Hg2MgSeTe2 [P3m1, no. 156] by PBEsol → volume of the conventional unit cell 191.7 Å³, number of atoms in the cell 6
BaTeP2O8 [C2/m, no. 12] by r2SCAN → unit cell volume 357.4 Å³, number of formula units Z 2
LiNbO3-type LiTaO3 by HSE06 → conventional cell volume (hexagonal axes) 315.0 Å³, number of atoms in the cell 30, volume per atom 10.50 Å³
ZrMo2SiC4 [P3m1, no. 156] by TM → conventional cell volume 101.9 Å³, number of atoms in the cell 8